First-principles data

Within r²SCAN, SrRh2PdGa4 (R-3m, no. 166) is found to have a calculated energy band gap of 0.00 eV.
C7H5NdO7S (P-1) was studied in r2SCAN+rVV10, where its Bader volume averaged over Nd sites equals 16.2 Å3, its Bader volume averaged over H sites equals 4.6 Å3, its Bader volume averaged over C sites equals 9.7 Å3, its Bader volume averaged over O sites equals 15.8 Å3 and its Bader volume averaged over S sites equals 5.2 Å3.
FeRuIrAl (F-43m) was studied in r²SCAN, where its Al 3p electron count per atom (filled states) equals 2.3 and its centroid of the occupied Al 3p PDOS (EF = 0) equals -3.96 eV.
CaPt3O6 (Cmmm, no. 65) was studied in r²SCAN, where its root-mean-square displacement of Ca along one axis at 298 K equals 0.079 Å, its root-mean-square displacement of Pt along one axis at 298 K equals 0.051 Å and its root-mean-square displacement of O along one axis at 298 K equals 0.068 Å.
Within AMSET (on r2SCAN's bands), larnite (Ca2SiO4) is found to have an electron mobility (μe) in the PD of 35.2 cm²/(V s) and a hole mobility in the photodiode of 0.6 cm²/(V s).
The (1 0 -1) surface plane of CaO2 (C2/c, no. 15) was studied in r²SCAN, where its surface energy σ equals 0.55 J/m^2.
Ni2RhSe4 (P-1, no. 2) was studied in r²SCAN, where its interband ε2 averaged over 800–2500 nm equals 30.
monoclinic GeAs (C2/m) (at 600 K) was studied in r2SCAN+rVV10, where its κL along a in a single 100 nm grain equals 1.4 W/m-K, its lattice contribution to the thermal conductivity along b within one grain of size 100 nm equals 8.7 W/m-K and its c-axis lattice thermal conductivity of a single 100 nm grain equals 1.8 W/m-K.
Substitutional vanadium on the silicon site in SiC (P3m1, no. 156) (Wyckoff site 1b, x = 1/3, y = 2/3, z = 0.6) was studied in r2SCAN with HSE06 band edges, where its no-phonon line energy for hole trapping by the defect in charge state 0 equals 1.52 eV, its reorganisation energy λ for hole capture by a centre of charge 0 equals 0.34 eV, its average vibrational quantum for hole capture by a center of charge 0 equals 90 meV, its lower bound on the Huang–Rhys factor S for hole capture in charge state 0 equals 3.7, its classical barrier for nonradiative hole capture in charge state 0 equals 1.04 eV and its photoluminescence peak energy for radiative recombination of a valence-band hole with the defect in charge state 0 equals 1.19 eV.
MnGa7Al24N32 (Cm, no. 8) was studied in r2SCANh (remark: the magnetic order is undecided), where its magnetic moment equals 0.06 Bohr magnetons per atom.
Within HSE, Pt3In4 (Cmmm, no. 65) (remark: doubtful: it includes the strain energy of another functional's geometry) is found to have a formation energy from the elements of -0.59 eV per atom.
Within r²SCAN, CeNiSi (I41md) (remark: metallic, and in good metals electrons carry most of the heat) is found to have a bulk modulus divided by modulus of rigidity of 3.16, a compressional wave velocity of 4.53 km/s, a S-wave velocity VS of 2.14 km/s, a mean sound speed of 2.41 km/s, a T_Debye of 269 K and a minimum lattice thermal conductivity κ_min of 0.69 W/m-K.